Calculated properties

Formula & Symmetry & Method & E_above_hull [meV/atom] & Cohesive energy [eV atom⁻¹] & Density of states at the Fermi level [per eV per atom] & Unrenormalized Sommerfeld coefficient γ_0 [mJ/(mol K²)] & Mass density [g cm⁻³] & SOC-corrected formation energy [eV atom⁻¹] \\
\hline
tetragonal FePd6Pt2 & P4_2/mnm, #136 & r²SCAN & 0.0 & 4.65 & 0.73 & 15.57 & 13.55 & -0.130 \\